Simulation summary

r²SCAN+rVV10 gives HgCd$_2$Te$_3$ (Cmc2$_1$) a density of 6.45 g/cm³, an energy above competing phases of 8 meV/atom and a cohesive energy of 2.21 eV/atom.